Computed values

Compound	Space group	Functional	Unit cell volume [Å³]	Number of formula units Z
trigonal Br₆GeKNp	P3̄1c, No. 163	r2SCAN+U	668.5	2